Computed values

Lead replacing lanthanum in BiLaO₃ [#161] was studied in the study of a defect in DD-RSH-CAM (with r2SCAN's lattice and size correction), where its EC − ED (DD-RSH-CAM) equals 3.08 eV, its DD-RSH-CAM acceptor ionisation energy of the defect, measured from the valence band edge equals 2.23 eV and its DD-RSH-CAM energy separation between the deepest defect level and the nearer of the VBM and CBM equals 2.23 eV.
Interstitial Ge in GeSi7 [P-43m] was studied in the study of a defect in DD-RSH-CAM (with r2SCAN's lattice and size correction), where its EC − ED (DD-RSH-CAM) equals 0.24 eV and its DD-RSH-CAM energy separation between the deepest defect level and the nearer of the VBM and CBM equals 0.24 eV.
Within a hydrogen-like model (on r2SCAN+rVV10's band mass), a hydrogen interstitial in tetradymite-type Bi₂Te₂Se [#166] (remark: a hydrogen-like estimate) is found to have an EC − ED (DD-RSH-CAM) of 0.00 eV and a DD-RSH-CAM energy separation between the deepest defect level and the nearer of the VBM and CBM of 0.00 eV.
Within the study of a defect in DD-RSH-CAM (with r2SCAN+rVV10's lattice and size correction), a silicon interstitial in InSiTe₃ [#162] is found to have an EC − ED (DD-RSH-CAM) of 0.22 eV and a DD-RSH-CAM energy separation between the deepest defect level and the nearer of the VBM and CBM of 0.31 eV.